formula, space group, case, theory, FWHM at 300 K of the luminescence from electron capture by a centre of charge +1 [eV]
SrIn2S4, "Fddd, #70", "In on the Sr site, 16f (0.12, 0.37, 0.12)", r2SCAN+rVV10 with HSE06 band edges, 0.40